Computed values

We ran r²SCAN on Pd15Zn4Bi in P4/mmm, #123 and found that its unscreened plasma energy of free electrons is 3.68 eV, its least unscreened plasma energy over polarisations is 3.43 eV, its plasmonic quality −ε1/ε2 at 633 nm is 0.30, its sunlight absorbed by an opaque piece is 33 %, its daylight through a 10 nm film is 20 % and its width of hyperbolic range is 0.00 eV. We ran r2SCAN+rVV10 on Rb2PtBr3Cl in Amm2, #38 and found that its electron density of states mass is 1.2 m_e, its effective density of conduction states at 300 K is 3.2e+19 per cm³, its distance to the next conduction band is 3.30 eV, its hole mass is 7.0 m_e, its hole density of states mass is 8.9 m_e and its effective density of valence states at 300 K is 6.6e+20 per cm³. We ran HSE on Ba2AlBiO6 in Fm-3m, #225 and found that its calculated smallest direct gap is 1.386 eV. When TmFe4Al8 in I4/mmm, #139 is calculated with r²SCAN, the states at the Fermi level is 0.46 per eV per atom. We ran HSE on a N-for-O substitution in anorthite (CaAl2Si2O8) in P-1, #2 (Wyckoff 2i, at 0.01 0.07 0.33 in direct coordinates) and found that its transition level above valence band (+3/+2) is 0.95 eV, its transition level below conduction band (+3/+2) is 5.77 eV, its transition level above valence band (0/-1) is 3.27 eV and its transition level below conduction band (0/-1) is 3.46 eV. When a Mg-for-Al substitution in BeAl2SiN4 in I-42m, #121 is calculated with r2SCAN with HSE06 band edges (remark: further charges may be stable), the emission width at 300 K (electron capture at charge 0) is 0.60 eV. When CaPt3O6 in Cmmm, #65 is calculated with r²SCAN, the shear modulus is 73 GPa and the Young's modulus is 195 GPa. We ran r²SCAN on Au2TlP2 in Cmcm and found that its energy of formation is -0.2 eV/atom.